r²SCAN predicts that hexagonal MgBaPH in P6_3mc, No. 186 has a volume of the conventional unit cell of 185.2 Å³ and a number of formula units Z of 2.
PBE predicts that normal spinel Mg2SnO4 in Fd-3m has a volume of the conventional unit cell (56 atoms) of 652.2 Å³.
PET-OMAD-S (machine-learned potential) predicts that orthorhombic tantalum pentoxide in Pmmn, No. 59 (remark: doubtful) has a volume of the conventional unit cell of 192.9 Å³ and a number of formula units Z of 2.
HSE12s predicts that trigonal Ni8Co2MnFe in P-31m, No. 162 has a volume of the conventional unit cell (Z = 1) of 152.8 Å³.
rev-vdW-DF2 gives trigonal V2Sn2STe7 in P3m1, No. 156 a volume of the conventional unit cell of 318.8 Å³ and a number of formula units Z of 1.
PET-MAD-S 1.6 (machine-learned potential) gives InGaS2Te in Cc a volume of the conventional unit cell of 576.4 Å³ and a number of atoms in the cell of 20.
PBE predicts that tetragonal Cr4NdP2 in P4_2/mnm, No. 136 has a volume of the conventional unit cell of 205.5 Å³ and a number of atoms in the cell of 14.
HSE06 predicts that monoclinic V12Ca3SbO32 in Cm, No. 8 has a volume of the conventional unit cell of 1311 Å³, a number of atoms in the cell of 96 and a volume per atom of 13.66 Å³.
rSCAN predicts that Pt3ZnO6 in Cmmm has a volume of the conventional unit cell of 225.0 Å³ and a number of formula units Z of 2.
ωB97X predicts that tetragonal AlLaBaO4 in I4mm, No. 107 has a volume of the conventional unit cell (Z = 2) of 193.8 Å³ and a volume per atom of 13.84 Å³.
PET-OMat-S (machine-learned potential) predicts that monoclinic AgNa3Br3I in Cm, No. 8 has a volume of the conventional unit cell of 590.4 Å³, a number of formula units Z of 2 and a volume per atom of 36.90 Å³.
HSE06 predicts that tetragonal PdPtNb2 in P4/mmm, No. 123 has a volume of the conventional unit cell of 63.70 Å³, a number of formula units Z of 1 and a volume per atom of 15.93 Å³.